monoclinic CsHSO4, valence-band holes by r2SCAN + spin-orbit coupling (remark: The holes are so heavy that they may hop rather than move in bands, which the calculation assumes) -> Seebeck coefficient S at T = 900 K and doping concentration 1e+18 cm⁻³ 858 uV/K, Seebeck coefficient S at T = 900 K and doping concentration 1e+19 cm⁻³ 660 uV/K, Seebeck coefficient S at T = 900 K and doping concentration 1e+20 cm⁻³ 461 uV/K, Seebeck coefficient S at T = 900 K and doping concentration 1e+21 cm⁻³ 260 uV/K
AgPSe (Pnma), valence-band holes by r2SCAN + spin-orbit coupling (remark: The undoped crystal's own electrons and holes change the coefficient by 10 μV/K or more up to 10²⁰ per cm³ at 300 K, up to 10²⁰ at 600 K and up to 10²¹ at 900 K, and the second set's often at heavier doping and lower temperature too. Those values, of which some even have their sign reversed, hang on the overlap, and on giving electrons and holes the same relaxation time. r2SCAN can close a real gap) -> Seebeck coefficient S at T = 900 K and doping concentration 1e+18 cm⁻³ -38 uV/K, Seebeck coefficient S at T = 900 K and doping concentration 1e+19 cm⁻³ -37 uV/K, Seebeck coefficient S at T = 900 K and doping concentration 1e+20 cm⁻³ -28 uV/K, Seebeck coefficient S at T = 900 K and doping concentration 1e+21 cm⁻³ 45 uV/K